DFT results

According to r²SCAN, monoclinic La₂O₆PdSi (P2₁/c) has a cell volume (Z = 4) of 553.2 Å³. At the GGA-PBEsol level, orthorhombic AgCdS₄TlZn (Aem2) shows a volume of the unit cell (Z = 4) of 745.4 Å³.